N12 run on MgPbTi2O6 in Pmm2 finished: unit cell volume = 129.4 Å³, number of atoms in the cell = 10
r2SCAN run on GeMnPr in #129 finished: unit cell volume = 132.7 Å³, number of atoms in the cell = 6, volume per atom = 22.11 Å³
PBE run on AlDy6Fe2 in #71 finished: unit cell volume = 892.8 Å³, number of formula units Z = 4
PBEsol run on Co2NiSn in #123 (remark: doubtful: it relaxed to a cell whose proportions differ from the given one's by over 8%) finished: unit cell volume (Z = 1) = 49.64 Å³, volume per atom = 12.41 Å³